DFT results

compound; space group; functional; result
CaEu2AsCl3; P4/mmm; r2SCAN+rVV10; "Ca 3d partial density of states at the Fermi level per eV per Ca atom 0.020; Eu 5d partial density of states at the Fermi level per eV per Eu atom 0.023; Eu 4f partial density of states at the Fermi level per eV per Eu atom 0.16; As 4s partial density of states at the Fermi level per eV per As atom 0.00; As 4p partial density of states at the Fermi level per eV per As atom 0.025; Cl 3p partial density of states at the Fermi level per eV per Cl atom 0.002"
CrMn2GeSe6; R3, rhombohedral; DFT (r2SCAN); "Mn 3d partial density of states at the Fermi level per eV per Mn atom 0.22; Cr 3d partial density of states at the Fermi level per eV per Cr atom 0.20; Ge 4s partial density of states at the Fermi level per eV per Ge atom 0.17; Ge 4p partial density of states at the Fermi level per eV per Ge atom 0.038; Se 4p partial density of states at the Fermi level per eV per Se atom 0.27"
IrZn4 intermetallic; I4/m, tetragonal; DFT (r2SCAN); "Ir 5d partial density of states at the Fermi level per eV per Ir atom 0.54; Zn 3d partial density of states at the Fermi level per eV per Zn atom 0.008"
La2Cu2Ag3 intermetallic; C2/m, monoclinic; DFT (r2SCAN); "La 5d partial density of states at the Fermi level per eV per La atom 1.15; La 4f partial density of states at the Fermi level per eV per La atom 0.10; Cu 3d partial density of states at the Fermi level per eV per Cu atom 0.087; Ag 4d partial density of states at the Fermi level per eV per Ag atom 0.045"
SrLa8Co2 intermetallic; C2/m, monoclinic; DFT (r2SCAN); "Sr 4d partial density of states at the Fermi level per eV per Sr atom 0.59; La 5d partial density of states at the Fermi level per eV per La atom 0.81; La 4f partial density of states at the Fermi level per eV per La atom 0.081; Co 3d partial density of states at the Fermi level per eV per Co atom 0.44"
TiFe2Zn intermetallic; P4/mmm, tetragonal; DFT (r2SCAN); "Ti 3d partial density of states at the Fermi level per eV per Ti atom 0.59; Fe 3d partial density of states at the Fermi level per eV per Fe atom 0.56; Zn 3d partial density of states at the Fermi level per eV per Zn atom 0.020"
Ca5Ag4 intermetallic; P2_1/c, monoclinic; DFT (r2SCAN); "Ca 3d partial density of states at the Fermi level per eV per Ca atom 0.50; Ag 4d partial density of states at the Fermi level per eV per Ag atom 0.025"
ZrTi2Sb (zirconium titanium antimonide); Cmcm, orthorhombic; DFT (r2SCAN); "Zr 4d partial density of states at the Fermi level per eV per Zr atom 0.73; Ti 3d partial density of states at the Fermi level per eV per Ti atom 0.56; Sb 5s partial density of states at the Fermi level per eV per Sb atom 0.003; Sb 5p partial density of states at the Fermi level per eV per Sb atom 0.081"